First-principles data

formula  space group  case  method  remark  mean electron mass [m_e]
Cs2HfBr5I  I4mm, no. 107  +2% biaxial strain in the (110) plane  LAK  doubtful  1.66
Ag2PdPt3S8  P2/m, no. 10  -  r2SCAN meta-GGA  -  0.41